formula, space group, method, remark, magnetic moment per formula unit [μB]
FeZnO₂, P4/mmm, r2SCAN, another spin order may be lower, 3.47
Ag2Al2TeSe3, C2, r²SCAN+rVV10, -, 0.00
Os₄Ca₃Si₄, I4̄3m, r2SCAN, -, 0.00
MgB₄ (magnesium tetraboride), Imma, r2SCAN, -, 0.00
BiMgSe2I, C2/m, r2SCAN, -, 0.00
CoPt3Cu4, P-1, WC, another spin order may be lower, 1.89
Pt₂₄Ca₇LiO₄₈, Cmmm, r2SCAN, -, 0.52
CrLiRbO₄, P31c, PBE, -, 0.00
double perovskite MoCaSr₂O₆, -, r²SCAN+rVV10, -, 0.00
Mo₅Cu₄O₁₇, P1̄, r²SCAN+U+rVV10, -, 0.00
VLi₂NaSi₄O₁₂, P2₁, r2SCAN, -, 0.00
1T-NiTe2, P-3m1, r²SCAN+rVV10, -, 0.00
PtMn, R-3m, r2SCAN, not the ground state, 4.35
MnBeF₄, I4₁/amd, r²SCAN+U, -, 0.00
Y2Pd9Cu, P4/mmm, r2SCAN, -, 0.33
Zn₂CoY₃, P4/mmm, WC, -, 0.43
Er2AlSi3, Pnma, r2SCAN, 4f moments left out, 0.00
RuMgO₄F, C2/m, HISS, another spin order may be lower, 1.00
MoPb₁₅S₁₆, I4/mmm, r²SCAN+rVV10, the magnetic order is undecided, 3.75
Au₄P₂S₆, P1, optB86b-vdW, -, 0.00
ZrTh₃C₄, R3̄m, HSE06, -, 0.00
Ni₇Fe, P4/mmm, r2SCAN, -, 7.95
PtLiSb, P4₂/mmc, r2SCAN, -, 0.00
TaCl₃ (tantalum(III) chloride), C2/m, BLYP, it relaxed far from the starting structure, 0.00
Ni₃V, P6₃/mmc, r2SCAN, -, 0.13
SrO3, Aea2, r²SCAN+rVV10, -, 0.00
Pt₂LuNd₂, R3̄, r2SCAN, 4f moments left out, 0.00
Co₇MnO₁₂, P1̄, r2SCAN, another spin order may be lower, 2.0
FeCsSe₂, I4̄m2, r²SCAN+rVV10, -, 0.00
Ni₃K₂As₄, Fmmm, PBE, -, 0.00
Cu3FeSb2, P4mm, r2SCAN, another spin order may be lower, 2.98
Pu₃CaBa₄O₁₂, C2/m, r²SCAN+U, -, 4.0